Calculated properties

[r²SCAN] Zn₂(TeO₃)F₂ [#62]: volume = 12.4 Å³/atom
[r2SCAN+rVV10] YInSe3 [R3m], at 600 K: frequency below which heat is carried (50%) = 44 cm-1, frequency below which heat is carried (90%) = 74 cm-1
[RPBE] Tl₂CeP₂S₇ [#14] (remark: it relaxed far from the starting structure): spin moment of Ce = 0.98 μB
[r²SCAN] VCuZn₂ [#123]: unscreened plasma energy of free electrons = 5.24 eV, least unscreened plasma energy over polarisations = 4.12 eV, lowest plasmon = 15.17 eV, sunlight absorbed by an opaque piece = 41 %, daylight through a 10 nm film = 17 %, width of hyperbolic range = 0.00 eV